Simulation summary

HfZrO4 in #65, nitrogen-on-oxygen substitution (NO), at (x, y, z) = (0.3, 0, 0), Wyckoff 4g / r²SCAN with HSE06 band edges / 0–0 transition energy for electron capture starting from charge state 0: 3.51 eV / mean energy of the phonons coupled to electron capture by a center of charge 0: 55 meV / peak emission energy E_em for electron capture at charge 0 (if radiative): 2.38 eV
CsAgO in #139, oxygen vacancy (VO) / r²SCAN+rVV10 with HSE06 band edges (remark: further charges may be stable) / 0–0 transition energy for electron capture starting from charge state +1: 2.06 eV / Franck-Condon shift d_FC for capture of an electron by a center of charge +1: 0.32 eV / mean energy of the phonons coupled to electron capture by a center of charge +1: 39 meV / Huang–Rhys factor S (lower bound, electron capture, q = +1): 8.2 / classical electron capture barrier for charge state +1: 2.38 eV / peak emission energy E_em for electron capture at charge +1 (if radiative): 1.74 eV